Computed values

According to DFT (r2SCAN), ZnTiSb2O6 in P1 has a me* (26° from [110]) of 1.5 mₑ, a me* (13° from [1−10]) of 2.2 mₑ and a me* at 15° from c of 4.3 mₑ.
According to DFT (r2SCAN), K2SbClF6 in P1, #1 has a me* (14° from [1−10]) of 0.93 mₑ, a me* (15° from [110]) of 0.97 mₑ and a conduction-band effective mass normal to the (001) plane of 1.1 mₑ.
At the DFT (r2SCAN) level, Al2Np2O5 in P4/mmm, #123 shows an effective mass of conduction electrons within the a–b plane of 7.4 mₑ and a c-axis electron effective mass of 6.5 mₑ.
According to r2SCAN+rVV10, Ca4BiSbS in Cmcm, #63 has a c-axis electron effective mass of 0.28 mₑ, a conduction-band effective mass along a of 0.28 mₑ and an effective electron mass in the b direction of 1.1 mₑ.
According to DFT (r2SCAN), K3IrO5 in P3121, #152 has an effective mass of conduction electrons within the a–b plane of 7.7 mₑ.
At the DFT (r2SCAN) level, YWO4Br in P-1, #2 shows an effective electron mass along a direction 21° from [010] of 1.4 mₑ, an effective mass of electrons at an angle of 18° to the normal of the (100) plane of 1.8 mₑ and a me* (15° from [011]) of 2.2 mₑ.
According to r2SCAN+U, Ba4Mn3PuO12 in C2/m, #12 has an effective electron mass in the b direction of 4.8 mₑ and a c-axis electron effective mass of 21 mₑ.
At the r2SCAN+rVV10 level, Ba4Nd2Cd3Se10 in Cmc21, #36 shows a conduction-band effective mass along a of 0.29 mₑ, a c-axis electron effective mass of 0.51 mₑ and an effective electron mass in the b direction of 1.3 mₑ.